Computed values

Crystal; Theory; Volume of the unit cell [Å³]; Number of formula units Z
2H-indium(III) arsenide; PET-MAD-S 1.6+D3(BJ) (machine-learned potential); 112.0; 2